DFT results

r2SCAN predicts that monoclinic Y3Pd2Cu in P2_1/m, monoclinic has a nearest neighbours (Pd–Cu) of 2.76 Å and a nearest neighbours (Y–Pd) of 2.89 Å. vdW-DF-C09 predicts that monoclinic SrPbCdO2Br2 in Cm, monoclinic has an energy of formation of -1.99 eV per atom. r2SCAN+rVV10 predicts that Ba3Sb2Se7 in C2/c has an energy above hull of 0.0 meV/atom, a cohesive energy of 3.98 eV/atom, a density of 5.21 g/cm³ and a formation energy with spin-orbit coupling of -1.379 eV/atom. r2SCAN gives orthorhombic La2Mg3Ag in Pmm2, orthorhombic an elastic constant (C11) of 48.5 GPa, an elastic constant (C12) of 22.5 GPa, an elastic constant (C13) of 22.2 GPa, an elastic constant (C22) of 82.3 GPa, an elastic constant (C23) of 27.9 GPa and an elastic constant (C33) of 82.6 GPa. r2SCAN predicts that Mg3Ag3Ga2 in P-62m has a plasma frequency of 5.98 eV, a rms Fermi velocity of 10.2 ×10⁵ m/s, a resistivity times mean free path of 14.8 ×10⁻¹⁶ Ω m², a lowest plasma frequency of 5.11 eV, a highest plasma frequency of 7.43 eV and a resistivity times mean free path along best axis of 10.5 ×10⁻¹⁶ Ω m². r2SCAN+rVV10 predicts that rhombohedral La8As3Se5 in R-3m, rhombohedral has a unscreened plasma energy of free electrons of 4.13 eV, a least unscreened plasma energy over polarisations of 4.00 eV, a lowest plasmon of 1.61 eV, a width of clear window above plasmon of 0.12 eV, a sunlight absorbed by an opaque piece of 55 % and a daylight through a 10 nm film of 72 %. r2SCAN predicts that monoclinic MgPd2Au2 in C2/m, monoclinic has a permittivity at 633 nm (ε1) of -6.4 and a permittivity at 633 nm (ε2) of 15. r2SCAN gives LaCuSnSeS2 in Cmcm a mean Bader charge (La) of 1.85 e, a mean Bader charge (Cu) of 0.35 e, a mean Bader charge (Sn) of 1.09 e, a mean Bader charge (Se) of -1.04 e and a mean Bader charge (S) of -1.13 e. r2SCAN+rVV10 gives Mn2PtTe6 in P-31m a states at the Fermi level of 0.38 per eV per atom. r2SCAN gives orthorhombic Re9Ge in Amm2, orthorhombic a density of 19.87 g/cm³, an energy above competing phases of 47 meV/atom, a cohesive energy of 7.13 eV/atom and a states at Fermi level of 0.54 per eV per atom. r2SCAN+rVV10 gives CuInIBr3 in P1 an electron mass (at 2° from [110]) of 0.34 m_e, an electron mass (at 20° from [1−10]) of 0.45 m_e and an electron mass (at 16° from [01−1]) of 0.48 m_e. r2SCAN+rVV10 predicts that monoclinic ScTe3 in P2_1/m, monoclinic has a calculated band gap of 0.00 eV. r2SCAN predicts that the neutral Si vacancy (site 2 of 3) in tetragonal Sc2IrPd3Si4 in P-4m2, tetragonal (supercell size: 40 atoms, reference: pure elements) has a defect formation energy of 1.07 eV. r2SCAN gives tetragonal SrPt2AlGe in P4/nmm, tetragonal a bulk modulus of 105 GPa. r2SCAN with HSE06 band edges gives the O vacancy in monoclinic calcium pyrotantalate in C2/m, monoclinic (4i site at (0.43, 0, 0.71)) a zero phonon line (electron capture at charge +2) of 3.27 eV, a relaxation energy (electron capture at charge +2) of 1.84 eV, a mean phonon energy (electron capture at charge +2) of 33 meV, a lower bound on the Huang Rhys factor (electron capture at charge +2) of 56.0, a classical barrier to nonradiative capture (electron capture at charge +2) of 0.28 eV and an emission peak if radiative (electron capture at charge +2) of 1.43 eV. r2SCAN predicts that tetragonal TiAg3Zn4 in P4/mmm, tetragonal has a mean Bader charge (Ti) of 1.04 e, a mean Bader charge (Ag) of -0.27 e and a mean Bader charge (Zn) of -0.06 e. HSE06 gives orthorhombic Ti3V2WRh3Ga3 in Imm2, orthorhombic a calculated band gap of 0.00 eV. r2SCAN predicts that orthorhombic Y2Sc3Pd4Si6 in Immm, orthorhombic has an interband ε2 (3 eV) of 14 and an interband ε2 (5 eV) of 7.8. r2SCAN predicts that monoclinic TaPd2Ge3 in P2_1/m, monoclinic has an energy of formation of -0.34 eV per atom. r2SCAN predicts that tetragonal La2Rh4Sn3Ge in P-4m2, tetragonal has a width of hyperbolic range of 0.00 eV and a mean interband ε2 from 800 to 2500 nm of 38. r2SCAN gives a random alloy of Ir0.5Ni0.5Ge in Pnma a mixing energy of -25.4 meV/atom, an interaction parameter of -0.204 eV per shared site, a density of 11.3 g/cm³ and a volume above Vegard's law of 0.9 %. r2SCAN predicts that orthorhombic La3CuSi2 in Pnma, orthorhombic has a magnon bandwidth of 514 meV. r2SCAN gives orthorhombic RbSr4(BO3)3 in Ama2, orthorhombic a gap slope with pressure of 74.7 meV/GPa, a calculated gap slope with log volume of -6.26 eV, a calculated least direct gap slope with log volume of -6.15 eV and a hydrostatic bulk modulus of 83.8 GPa. r2SCAN predicts that monoclinic ordered Cs0.2Rb0.8F in C2/m, monoclinic has a calculated band gap of 6.29 eV. r2SCAN+rVV10 gives orthorhombic DyPaPo4 in Imm2, orthorhombic a net moment without 4f moments of 0.00 μB per formula unit. r2SCAN+rVV10 predicts that monoclinic ordered Ba1.5Sr0.5Cu in C2/m, monoclinic has a shear modulus of 7.7 GPa, a Young's modulus of 19.1 GPa, a Poisson ratio of 0.24, a density of 4.06 g/cm³, a hydrostatic bulk modulus of 11.4 GPa and a universal anisotropy index of 0.89. r2SCAN predicts that orthorhombic TiPt2Zn in Pmmn, orthorhombic has an elastic constant (C11) of 340 GPa, an elastic constant (C12) of 98.9 GPa, an elastic constant (C13) of 169 GPa, an elastic constant (C22) of 412 GPa, an elastic constant (C23) of 131 GPa and an elastic constant (C33) of 333 GPa. r2SCAN+U+rVV10 predicts that monoclinic Li7CdMn6S7Br7 in P2/m, monoclinic has a largest atomic moment of 4.46 μB, a magnetisation of 0.00 T and a lead of parallel spins over the best other order of -37 meV per magnetic atom. r2SCAN predicts that rhombohedral BaGeF in R-3m, rhombohedral has a shear modulus of 29.2 GPa, a Young's modulus of 74.0 GPa, a Poisson ratio of 0.27, a density of 5.29 g/cm³, a hydrostatic bulk modulus of 52.6 GPa and a universal anisotropy index of 0.43. r2SCAN+rVV10 gives Zn2AuSbO6 in P21/c a density of 7.80 g/cm³, an energy above competing phases of 30 meV/atom and a cohesive energy of 3.99 eV/atom. r2SCAN with HSE06 band edges gives a Re3Ag gate electrode on amorphous Al2O3 (remark: a learned potential made the glass; doubtful) a hole barrier of 4.27 eV. r2SCAN gives monoclinic AgBr2 in C2/m, monoclinic a resistivity at 300 K of a square wire 8 nm wide in r2SCAN, with any correction for spin-orbit coupling of 102.3 μΩ cm, a Drude lifetime of the electrons at 300 K of 4.92 fs, a phonon-limited resistivity at 77 K by Ziman's formula in r2SCAN, with any correction for spin-orbit coupling of 21.79 μΩ cm, a plasma energy in r2SCAN of 3.16 eV, a rise of the phonon-limited resistivity with temperature at 300 K in r2SCAN, with any correction for spin-orbit coupling of 0.342 % per K and a ratio of the highest to the lowest resistivity by direction in r2SCAN, with any correction for spin-orbit coupling of 239.44.